We ran r2SCAN+U on FeMgCa₂O₆ in C2/m and found that its μ_0M_s is 0.43 T and its P(EF) is -100 %.